Calculated properties

Formula; Symmetry; Case; Theory; Absolute Seebeck coefficient S(T = 300 K) at doping level N = 1e+18 cm⁻³ [uV/K]; Absolute Seebeck coefficient S(T = 300 K) at doping level N = 1e+19 cm⁻³ [uV/K]; Absolute Seebeck coefficient S(T = 300 K) at doping level N = 1e+20 cm⁻³ [uV/K]; Absolute Seebeck coefficient S(T = 300 K) at doping level N = 1e+21 cm⁻³ [uV/K]
C6H6KNaO7; P-1, #2; p-type transport; HSE06 + spin-orbit coupling; 744; 545; 346; 134
IIn; Cmcm, #63; p-type transport; r2SCAN + spin-orbit coupling; 411; 223; 92; 24
MgHfO3; R-3; electrons; r2SCAN + spin-orbit coupling; -784; -586; -388; -190
MgZrO3; R3c; electrons; r2SCAN + spin-orbit coupling; -755; -557; -360; -172